We ran DFT-r2SCAN on La<sub>2</sub>IrPdAu (P4/nmm) and found that its C<sub>abs</sub>/V of a small sphere in water (400–700 nm) is 13 μm²/μm³ and its C<sub>abs</sub>/V of a small sphere in water (700–1350 nm) is 4.7 μm²/μm³.
We ran r2SCAN+rVV10 on Sn4PTe2Se (P2/m) and found that its C<sub>abs</sub>/V of a small sphere in water (400–700 nm) is 8.4 μm²/μm³ and its C<sub>abs</sub>/V of a small sphere in water (700–1350 nm) is 1.7 μm²/μm³.
When Ho<sub>6</sub>FeSb<sub>2</sub> (P-62m) is calculated with r2SCAN+rVV10, the C<sub>abs</sub>/V of a small sphere in water (400–700 nm) is 17 μm²/μm³ and the C<sub>abs</sub>/V of a small sphere in water (700–1350 nm) is 6.9 μm²/μm³.
When BaZnSn<sub>2</sub> (Cmcm) is calculated with DFT-r2SCAN, the C<sub>abs</sub>/V of a small sphere in water (400–700 nm) is 15 μm²/μm³ and the C<sub>abs</sub>/V of a small sphere in water (700–1350 nm) is 6.4 μm²/μm³.
We ran DFT-r2SCAN on Y<sub>4</sub>In<sub>2</sub>O (I4/mmm) and found that its C<sub>abs</sub>/V of a small sphere in water (400–700 nm) is 24 μm²/μm³ and its C<sub>abs</sub>/V of a small sphere in water (700–1350 nm) is 5.7 μm²/μm³.
We ran DFT-r2SCAN on Mn<sub>3</sub>Rh<sub>4</sub>Sn (I4/mmm) and found that its C<sub>abs</sub>/V of a small sphere in water (400–700 nm) is 16 μm²/μm³ and its C<sub>abs</sub>/V of a small sphere in water (700–1350 nm) is 5.2 μm²/μm³.
When Dy<sub>3</sub>Ni<sub>6</sub>Si<sub>2</sub> (Im-3m) is calculated with DFT-r2SCAN, the C<sub>abs</sub>/V of a small sphere in water (400–700 nm) is 18 μm²/μm³ and the C<sub>abs</sub>/V of a small sphere in water (700–1350 nm) is 3.5 μm²/μm³.
When WRhPt (I4mm) is calculated with DFT-r2SCAN, the C<sub>abs</sub>/V of a small sphere in water (400–700 nm) is 10 μm²/μm³ and the C<sub>abs</sub>/V of a small sphere in water (700–1350 nm) is 2.3 μm²/μm³.
We ran DFT-r2SCAN on Sc<sub>3</sub>ZnO (C2/m) and found that its C<sub>abs</sub>/V of a small sphere in water (400–700 nm) is 24 μm²/μm³ and its C<sub>abs</sub>/V of a small sphere in water (700–1350 nm) is 6.4 μm²/μm³.
When Ti<sub>5</sub>Ga<sub>2</sub>Al (I4/mmm) is calculated with DFT-r2SCAN, the C<sub>abs</sub>/V of a small sphere in water (400–700 nm) is 16 μm²/μm³ and the C<sub>abs</sub>/V of a small sphere in water (700–1350 nm) is 5.0 μm²/μm³.
We ran DFT-r2SCAN on LaMgZnAl (F-43m) and found that its C<sub>abs</sub>/V of a small sphere in water (400–700 nm) is 12 μm²/μm³ and its C<sub>abs</sub>/V of a small sphere in water (700–1350 nm) is 5.9 μm²/μm³.
When Ag3GeF6 (Pnnm) is calculated with DFT-r2SCAN, the C<sub>abs</sub>/V of a small sphere in water (400–700 nm) is 8.6 μm²/μm³ and the C<sub>abs</sub>/V of a small sphere in water (700–1350 nm) is 8.4 μm²/μm³.
When HfMn<sub>4</sub>Ga (F-43m) is calculated with DFT-r2SCAN, the C<sub>abs</sub>/V of a small sphere in water (400–700 nm) is 13 μm²/μm³ and the C<sub>abs</sub>/V of a small sphere in water (700–1350 nm) is 3.2 μm²/μm³.
We ran DFT-r2SCAN on Sc2MgCu (P4/mmm) and found that its C<sub>abs</sub>/V of a small sphere in water (400–700 nm) is 29 μm²/μm³ and its C<sub>abs</sub>/V of a small sphere in water (700–1350 nm) is 6.3 μm²/μm³.
We ran DFT-r2SCAN on Au6In2Sn (C2/m) and found that its C<sub>abs</sub>/V of a small sphere in water (400–700 nm) is 15 μm²/μm³ and its C<sub>abs</sub>/V of a small sphere in water (700–1350 nm) is 3.9 μm²/μm³.
When Sr<sub>4</sub>Pd<sub>2</sub>Al<sub>3</sub> (C2/m) is calculated with DFT-r2SCAN, the C<sub>abs</sub>/V of a small sphere in water (400–700 nm) is 37 μm²/μm³ and the C<sub>abs</sub>/V of a small sphere in water (700–1350 nm) is 5.7 μm²/μm³.
We ran DFT-r2SCAN on Ti<sub>4</sub>Mo<sub>3</sub>Pt (Pmmm) and found that its C<sub>abs</sub>/V of a small sphere in water (400–700 nm) is 13 μm²/μm³ and its C<sub>abs</sub>/V of a small sphere in water (700–1350 nm) is 4.3 μm²/μm³.
When MgRh<sub>3</sub>Zn<sub>4</sub> (P4/mmm) is calculated with DFT-r2SCAN, the C<sub>abs</sub>/V of a small sphere in water (400–700 nm) is 22 μm²/μm³ and the C<sub>abs</sub>/V of a small sphere in water (700–1350 nm) is 5.3 μm²/μm³.
We ran DFT-r2SCAN on SrAgSn<sub>4</sub> (P2<sub>1</sub>/m) and found that its C<sub>abs</sub>/V of a small sphere in water (400–700 nm) is 13 μm²/μm³ and its C<sub>abs</sub>/V of a small sphere in water (700–1350 nm) is 2.8 μm²/μm³.
When Ta<sub>2</sub>MoCo (P4/mmm) is calculated with DFT-r2SCAN, the C<sub>abs</sub>/V of a small sphere in water (400–700 nm) is 9.3 μm²/μm³ and the C<sub>abs</sub>/V of a small sphere in water (700–1350 nm) is 4.3 μm²/μm³.
When Cu5Au (Amm2) is calculated with DFT-r2SCAN, the C<sub>abs</sub>/V of a small sphere in water (400–700 nm) is 23 μm²/μm³ and the C<sub>abs</sub>/V of a small sphere in water (700–1350 nm) is 3.4 μm²/μm³.
We ran DFT-r2SCAN on Ir<sub>2</sub>Ga (P2/m) and found that its C<sub>abs</sub>/V of a small sphere in water (400–700 nm) is 13 μm²/μm³ and its C<sub>abs</sub>/V of a small sphere in water (700–1350 nm) is 4.1 μm²/μm³.
When LaNb<sub>2</sub>Ga<sub>4</sub> (I4/mmm) is calculated with DFT-r2SCAN, the C<sub>abs</sub>/V of a small sphere in water (400–700 nm) is 11 μm²/μm³ and the C<sub>abs</sub>/V of a small sphere in water (700–1350 nm) is 5.6 μm²/μm³.
When La<sub>3</sub>Y<sub>2</sub>Rh<sub>2</sub> (C2/m) is calculated with DFT-r2SCAN, the C<sub>abs</sub>/V of a small sphere in water (400–700 nm) is 18 μm²/μm³ and the C<sub>abs</sub>/V of a small sphere in water (700–1350 nm) is 5.4 μm²/μm³.
We ran DFT-r2SCAN on La<sub>2</sub>NS (R-3m) and found that its C<sub>abs</sub>/V of a small sphere in water (400–700 nm) is 7.9 μm²/μm³ and its C<sub>abs</sub>/V of a small sphere in water (700–1350 nm) is 30 μm²/μm³.
We ran DFT-r2SCAN on Ru<sub>2</sub>Rh<sub>3</sub>Pt<sub>3</sub> (Immm) and found that its C<sub>abs</sub>/V of a small sphere in water (400–700 nm) is 7.0 μm²/μm³ and its C<sub>abs</sub>/V of a small sphere in water (700–1350 nm) is 1.4 μm²/μm³.
When Ti<sub>6</sub>Al<sub>2</sub>O (Fm-3m) is calculated with DFT-r2SCAN, the C<sub>abs</sub>/V of a small sphere in water (400–700 nm) is 14 μm²/μm³ and the C<sub>abs</sub>/V of a small sphere in water (700–1350 nm) is 5.3 μm²/μm³.
When LaYSc2S4 (P2/m) is calculated with DFT-r2SCAN, the C<sub>abs</sub>/V of a small sphere in water (400–700 nm) is 55 μm²/μm³ and the C<sub>abs</sub>/V of a small sphere in water (700–1350 nm) is 4.9 μm²/μm³.
When Y<sub>2</sub>RhPt (P4/mmm) is calculated with DFT-r2SCAN, the C<sub>abs</sub>/V of a small sphere in water (400–700 nm) is 27 μm²/μm³ and the C<sub>abs</sub>/V of a small sphere in water (700–1350 nm) is 6.4 μm²/μm³.
We ran DFT-r2SCAN on LaNi3Cu2 (Cmmm) and found that its C<sub>abs</sub>/V of a small sphere in water (400–700 nm) is 18 μm²/μm³ and its C<sub>abs</sub>/V of a small sphere in water (700–1350 nm) is 3.8 μm²/μm³.
When MgZrIr<sub>2</sub> (P4/mmm) is calculated with DFT-r2SCAN, the C<sub>abs</sub>/V of a small sphere in water (400–700 nm) is 14 μm²/μm³ and the C<sub>abs</sub>/V of a small sphere in water (700–1350 nm) is 3.5 μm²/μm³.
We ran DFT-r2SCAN on HfAu<sub>4</sub>Zn<sub>3</sub> (P4/mmm) and found that its C<sub>abs</sub>/V of a small sphere in water (400–700 nm) is 18 μm²/μm³ and its C<sub>abs</sub>/V of a small sphere in water (700–1350 nm) is 4.6 μm²/μm³.